DFT results

Crystal	Symmetry	Theory	Result
AgScO2 (silver scandium oxide)	P3m1, #156	LDA	volume of the conventional unit cell (Z = 1) 57.30 Å³
Ge2HfMn2Rh2Zr	P-4m2, #115	PBEsol	unit-cell volume 114.1 Å³; number of formula units Z 1
GaAlN2	P3m1	PBEsol	cell volume V 43.68 Å³; number of formula units Z 1
intermetallic Fe2PtAl3	P4/mmm, #123	PBEsol	volume of the conventional unit cell 73.73 Å³; number of atoms in the cell 6
Sn2ZnO3 (tin zinc oxide)	P21/m, #11	LDA	cell volume (12 atoms) 193.5 Å³
InB3N4	R3m	PBEsol	unit cell volume (hexagonal axes) 189.5 Å³; number of formula units Z 3; volume per atom 7.895 Å³
Ir4Si5	P21/m	r2SCAN	unit-cell volume (Z = 2) 260.8 Å³
InHSe2	Cmc21	vdW-DF-cx	unit-cell volume 361.8 Å³; number of formula units Z 4